Calculated properties

formula  symmetry  theory  result
MgGeTe₂  #166  r2SCAN+rVV10  band center ε_5p − E_VBM of occupied Te states -2.80 eV
Rb₂SrU₂S₇  #139  r2SCAN+rVV10  band center ε_3p − E_VBM of occupied S states -1.96 eV
PuHBr₄  #2  r2SCAN+rVV10  band center ε_4p − E_VBM of occupied Br states -2.81 eV
TlMn₂In₂Cl₇  #12  r2SCAN+U+rVV10  band center ε_5s − E_VBM of occupied In states -1.86 eV; In 5p orbital occupancy per atom 0.7; Cl 3p orbital occupancy per atom 5.6; band center ε_3p − E_VBM of occupied Cl states -2.62 eV
K₆PbBr₈  #148  r2SCAN+rVV10  band center ε_4p − E_VBM of occupied Br states -1.01 eV
AgBiTeSe  P63mc  r2SCAN+rVV10  band center ε_5s − E_VBM of occupied Te states -10.78 eV; Te 5p orbital occupancy per atom 4.6; band center ε_5p − E_VBM of occupied Te states -2.22 eV; Se 4p orbital occupancy per atom 4.6; band center ε_4p − E_VBM of occupied Se states -2.57 eV
Cs₆PbCl₈  #148  r2SCAN+rVV10  band center ε_3p − E_VBM of occupied Cl states -1.12 eV
Na₃InSb₂  #14  r2SCAN+rVV10  band center ε_5p − E_VBM of occupied Sb states -1.68 eV
Tl₂VCl₅  #123  r2SCAN+U+rVV10  band center ε_3p − E_VBM of occupied Cl states -2.28 eV
MnSn₅Cl₁₂  #12  r2SCAN+U+rVV10  band center ε_3p − E_VBM of occupied Cl states -2.68 eV
BaSrPb2Br8  Pmmm  r2SCAN+rVV10  band center ε_4p − E_VBM of occupied Br states -1.32 eV
Ba₂Bi₂Se₅  #46  r2SCAN+rVV10  band center ε_4p − E_VBM of occupied Se states -1.89 eV
RbTlSr₂I₆  #146  r2SCAN+rVV10  band center ε_5p − E_VBM of occupied I states -1.10 eV
CuAlCr₄Se₈  #216  r²SCAN  band center ε_4p − E_VBM of occupied Se states -3.14 eV